DFT results

formula & symmetry & method & remark & result \\
\hline
Ba3Mn4Zn4As4Te5 & P42/mmc, No. 131 & r²SCAN+rVV10 & - & density 5.76 g/cm3; decomposition energy (negative if stable) 29 meV atom⁻¹; cohesive energy 3.50 eV per atom \\
Cu2MgGeSe4 & I-42m, No. 121 & DFT-r2SCAN & - & density 4.96 g/cm3; decomposition energy (negative if stable) 18 meV atom⁻¹; cohesive energy 3.52 eV per atom \\
Ni2Pd3Ag & P4/mmm & DFT-r2SCAN & - & density 10.80 g/cm3; decomposition energy (negative if stable) 45 meV atom⁻¹; cohesive energy 4.07 eV per atom; Fermi-level density of states 1.01 per eV per atom \\
MgCd5S4TeSe & Cm & DFT-HSE06 & - & density 4.700 g/cm3; average nearest-neighbor distance ⟨dNN⟩ 2.564 Å; cell parameter a 15.68 Å; b-axis lattice constant 4.251 Å; unit-cell parameter c 10.12 Å; β angle of the conventional unit cell 105.1 deg \\
C3Se8 & P-1, No. 2 & r²SCAN+D3(BJ) & - & density 4.255 g/cm3; average nearest-neighbor distance ⟨dNN⟩ 1.905 Å; cell parameter a 4.490 Å; b-axis lattice constant 9.670 Å; unit-cell parameter c 12.39 Å; avg. 1NN shell distance (Se site) 2.101 Å \\
BaZr(BO3)2 & R-3c & DFT-r2SCAN & - & density 4.37 g/cm3; decomposition energy (negative if stable) -29 meV atom⁻¹; cohesive energy 6.87 eV per atom \\
amorphous silicon calcium aluminum oxynitride (Ca/(Si+Ca+Al) = 0.24, Al/(Si+Ca+Al) = 0.11, N/(N+O) = 0.37) & - & r²SCAN+rVV10 & a learned potential made the glass & density 2.874 g/cm3; modulus of elasticity in tension 124.261 GPa; average cation coordination 4.634; avg. bond length 1.965 Å; energy of formation ΔEf -2.378 eV per atom \\
a-Hf0.43Si0.26Al0.25Zr0.06O1.88 & - & r²SCAN+rVV10 & a learned potential made the glass & density 6.037 g/cm3; modulus of elasticity in tension 127.034 GPa; average cation coordination 5.255; avg. bond length 1.946 Å; energy of formation ΔEf -3.390 eV per atom \\
Sc2NbVIr4Sb4 & I-4, No. 82 & DFT-r2SCAN & - & density 10.35 g/cm3; decomposition energy (negative if stable) -5 meV atom⁻¹; cohesive energy 5.69 eV per atom \\
Fe0.6Y0.25Si0.08B0.07 metallic glass & - & DFT-r2SCAN & a learned potential made the glass & density 5.969 g/cm3; energy of formation ΔEf -0.005 eV per atom \\
Th2SeI2 & R-3m & rev-vdW-DF2 & - & density 7.91 g/cm3; decomposition energy (negative if stable) 19 meV atom⁻¹; Fermi-level density of states 0.53 per eV per atom \\
K2RuClBr5 & I4mm, No. 107 & DFT-PBEsol & - & density 3.970 g/cm3; average nearest-neighbor distance ⟨dNN⟩ 2.677 Å; cell parameter a 7.170 Å; unit-cell parameter c 9.994 Å; mean distance d_avg of the 12 nearest atoms from the K site 3.569 Å \\
TaW4Ru4 & I4/mmm, No. 139 & DFT-r2SCAN & - & density 15.86 g/cm3; average nearest-neighbor distance ⟨dNN⟩ 2.644 Å; cell parameter a 9.433 Å; unit-cell parameter c 3.107 Å; mean distance d_avg of the 8 nearest atoms from the Ru site 2.748 Å \\
BaAuSb & P63/mmc, No. 194 & DFT-r2SCAN & - & density 8.06 g/cm3; decomposition energy (negative if stable) -127 meV atom⁻¹; cohesive energy 3.75 eV per atom; Fermi-level density of states 0.03 per eV per atom \\
Cu3In & Cmcm, No. 63 & DFT (LDA) & - & density 9.66 g/cm3; decomposition energy (negative if stable) 47 meV atom⁻¹; Fermi-level density of states 0.27 per eV per atom \\
Cs4TeSe & P4/mmm & DFT-HSE06 & - & density 3.714 g/cm3; average nearest-neighbor distance ⟨dNN⟩ 3.731 Å; cell parameter a 6.143 Å; unit-cell parameter c 8.745 Å; mean distance d_avg of the 10 nearest atoms from the Cs site 4.121 Å \\